Calculated properties

| Formula | Space group | Functional | Remark | Result |
|---|---|---|---|---|
| V2Ni3 | Cmcm | MEAM (force field) | doubtful: it relaxed to a cell whose proportions differ from the given one's by over 8% | unit-cell volume 249.1 Å³; number of atoms in the cell 20 |
| Ni2Ga2Si | P-3m1 | r2SCAN | - | volume of the conventional unit cell (Z = 1) 64.95 Å³ |
| Ca2AuAs | R-3m | r2SCAN+rVV10 | - | cell volume V (hexagonal axes) 322.7 Å³; number of atoms in the cell 12 |
| K2Hg2O3 | Pmmn | r2SCAN | - | volume of the unit cell (Z = 2) 310.8 Å³ |
| PtInGa | P-62m | r2SCAN | - | volume of the conventional unit cell (9 atoms) 162.1 Å³ |
| Mg2Ni3O8 | C2/m | r2SCAN+U | - | volume of the unit cell 250.4 Å³; number of atoms in the cell 26 |
| TaRuCo2 | P4/mmm | r2SCAN | - | unit cell volume (Z = 1) 51.00 Å³ |
| LaGaO3 | Pm-3m | PBE | - | conventional cell volume (5 atoms) 60.06 Å³ |
| rubidium dibromoiodate (RbIBr2) | P63/mmc | BEEF-vdW | doubtful: it relaxed to a cell whose proportions differ from the given one's by over 8% | volume of the conventional unit cell 449.1 Å³; number of atoms in the cell 8 |
| Cs2AuTlI6 | P4/mmm | PBE | - | cell volume V 455.2 Å³; number of atoms in the cell 10 |
| PbAs2S4 | Pnma | PBE | - | unit-cell volume 659.3 Å³; number of atoms in the cell 28 |
| ordered Sn0.25Si0.75O2 | P3m1 | MACE-MPA-0 (machine-learned potential) | - | cell volume V (12 atoms) 237.2 Å³ |